First-principles data

Crystal & Space group & Method & Result \\
\hline
GaScO3 & Cm & DFT-PBE & volume of the unit cell 242.1 Å³; number of atoms in the cell 20 \\
Rh2O3 (rhodium(III) oxide) & R-3c, No. 167 & hybrid DFT (HSE06) & conventional cell volume (hexagonal axes) 312.3 Å³; number of atoms in the cell 30 \\
UPtGe & R3m & DFT (r2SCAN) & volume of the unit cell (hexagonal axes) 202.9 Å³; number of atoms in the cell 9 \\
BaScMn4O7 & C2, No. 5 & PBE+U & unit cell volume 362.4 Å³; number of formula units Z 2 \\
InGaTe2 & R-3m, No. 166 & DFT (LDA) & volume of the conventional unit cell (hexagonal axes) 313.7 Å³; number of formula units Z 3; volume per atom 26.14 Å³ \\
chalcopyrite-type copper indium telluride & - & HSE06+D3 & cell volume V 463.5 Å³; number of formula units Z 4 \\
La6NSe3S2 & C2/m, No. 12 & r²SCAN+rVV10 & unit cell volume (Z = 2) 610.6 Å³; volume per atom 25.44 Å³ \\
MnN (manganese mononitride) & P63/mmc, No. 194 & DFT (r2SCAN) & unit-cell volume (Z = 4) 74.00 Å³ \\
RbBeScTe3 & Cmcm & r²SCAN+rVV10 & volume of the unit cell 734.4 Å³; number of formula units Z 4 \\
Pd2CuIn & P4/mmm, No. 123 & DFT-PBEsol & cell volume V 59.85 Å³; number of formula units Z 1; volume per atom 14.96 Å³ \\
ZrCoNiIn & F-43m, No. 216 & DFT-PBEsol & cell volume (16 atoms) 239.9 Å³; volume per atom 15.00 Å³ \\
KIF2 & P63/mmc, No. 194 & vdW-DF3-opt1 & unit cell volume (8 atoms) 198.9 Å³ \\